formula  space group  case  functional  result
ScNb4C4(110)  I4/m  top layer NbC, then C  r²SCAN  work function φ 3.54 eV
Nb5Ga2Ge  I4/mcm  -  r²SCAN  lightness in the CIE L*a*b* color space 78; colour parameter a* 0.00; CIE b* 1; C* value in CIELAB color space 1
CaAu2Ga3  C2/m  -  r²SCAN  lightness in the CIE L*a*b* color space 84; colour parameter a* 0.00; CIE b* 1; C* value in CIELAB color space 1
Fm-3m Pt(100) on Fd-3m MgIn2S4(100)  -  -  r2SCAN+rVV10  shortest interfacial contact distance 2.24 angstrom; interface dipole potential step ΔV -0.207 eV
Hf2IrB2  P4/mbm  -  r²SCAN  DOS at the Fermi level 0.34 per eV per atom
AcBr3  P63/m  -  r2SCAN+rVV10  nearest-neighbour Ac–Br distance 3.20 angstrom
B4P3Sb  P3m1  -  LDA  atomic volume 12.8 Å³/atom
Pt3Al  Pm-3m  -2.4% biaxial strain in the (001) plane  PET-OMAD-S (machine-learned potential)  elastic strain energy 17.17 meV/atom; average in-plane normal stress (+ tensile, − compressive) -8.482 GPa